First-principles data

Compound, Symmetry, Theory, Remark, ΔE_f [eV/atom]
La₃YSn₂, Ibam, r2SCAN, -, -0.7
AuNbF₆, Fm3̄m, PBEsol, -, -2.4
ordered Sn₀.₅Ge₀.₅I₂, P2/m, r2SCAN+rVV10, -, -0.4
MnPtZn₂, Fm3̄m, r2SCAN, -, -0.5
silver hexafluoroantimonate, Fm3̄m, r2SCAN, -, -2.2
Ba₂ZnCdSn₂, C2/m, HSE06, -, -0.6
Lu₆WO₁₂, R3̄, r2SCAN, -, -3.6
CdZn₃S₂Te₂, R3m, r2SCAN+SOC, doubtful: it includes the strain energy of another functional's geometry, -0.7